First-principles data

Formula  Symmetry  Case  Theory  Result
tetragonal Hg2AgAsI2  I-42d  -  r2SCAN+D4  conduction-band effective mass 0.11 m₀
tetragonal TaTl2NaTe4  I-42m  -  r2SCAN+rVV10  density 6.84 g/cm³; decomposition energy (negative if stable) 20 meV atom⁻¹; cohesive energy per atom 3.51 eV/atom
orthorhombic CuPtBa2P2  Pmm2  wavelength: 633, thickness: 10  DFT (PBEsol)  CIELAB chroma C*ab 27; planar-surface αs 53 %; visible light transmittance of a 10 nm thick film 49 %; hyperbolic window width ΔE 0.32 eV
elpasolite dipotassium sodium aluminum hexafluoride  -  -  DFT (PBE)  formation energy -3.18 eV/atom
tetragonal Ag2Sc  I4/mmm  -  DFT (PBEsol)  magnetic moment per atom 0.00 μB per atom
cubic Tc2WHf  Fm-3m  -  DFT (r2SCAN)  r2SCAN square-wire resistivity ρ (w = 8 nm, T = 300 K) 34.7 μΩ-cm
hexagonal Co3DyB2  P6/mmm  -  DFT (r2SCAN)  formation energy -0.43 eV/atom
trigonal Re3MoTaHf  P-3m1  -  DFT (r2SCAN)  calculated band gap 0.00 eV